Simulation summary

* PbPdS₂ (No. 74): DFT (PBEsol) conventional cell volume (Z = 4) 343.0 Å³
* InB₃As₄ (No. 215): RPBE+D3 conventional cell volume (Z = 1) 139.2 Å³, volume per atom 17.41 Å³
* GeSn₂ (No. 164): DFT (PBE) conventional cell volume 192.8 Å³, number of formula units Z 2
* zirconium silicate (No. 15): MACE-MPA-0+D3(BJ) (machine-learned potential) conventional cell volume (24 atoms) 242.1 Å³, volume per atom 10.09 Å³
* Nb₂W₃Mo₄ (No. 164): PET-OMat-S (machine-learned potential) conventional cell volume 147.5 Å³, number of atoms in the cell 9
* ScCd₃ (No. 221): r2SCAN meta-GGA conventional cell volume 85.52 Å³, number of atoms in the cell 4
* Ba₃Au₂ (No. 164): r2SCAN meta-GGA conventional cell volume 188.9 Å³, number of formula units Z 1
* CsGaOI2 (Pbcm): r2SCAN meta-GGA conventional cell volume 709.4 Å³, number of atoms in the cell 20, volume per atom 35.47 Å³
* SnGe₃S₄ (No. 12): DFT (PBEsol) conventional cell volume 322.6 Å³, number of formula units Z 2
* indium(III) telluride (No. 8): r²SCAN+rVV10 conventional cell volume (20 atoms) 654.4 Å³
* gold(I) iodide (No. 138): r²SCAN+rVV10 conventional cell volume (8 atoms) 255.2 Å³, volume per atom 31.90 Å³
* Ti4CdC2P (P-6m2): OFR2 conventional cell volume (Z = 1) 109.1 Å³, volume per atom 13.64 Å³
* calcium silicon nitride (No. 122): PET-OMAD-S (machine-learned potential) conventional cell volume (Z = 4) 190.7 Å³
* LaAuS₂ (No. 58): r2SCAN meta-GGA conventional cell volume (8 atoms) 206.0 Å³
* Ho₃Al₁₁ (No. 71): DFT (PBE) conventional cell volume (28 atoms) 542.4 Å³
* CoCuAl₃ (No. 156): r2SCAN meta-GGA conventional cell volume 69.30 Å³, number of formula units Z 1